Computed values

Formula & Symmetry & Theory & Result \\
\hline
ScZrCd6 & P-6m2 & r²SCAN & unit cell volume 167.7 Å³; number of atoms in the cell 8 \\
MgVO$_{2}$ (magnesium vanadium oxide) & C2/m & HSE06 & cell volume V (8 atoms) 76.74 Å³ \\